Calculated properties

When Pr3Ga3Ge2O10S3 (P-62c) is calculated with revPBE, the unit cell volume (42 atoms) is 691.7 Å³. When La2PdZnAs2O2 (P-4m2) is calculated with r2SCAN, the unit cell volume (Z = 1) is 150.4 Å³ and the volume per atom is 18.80 Å³.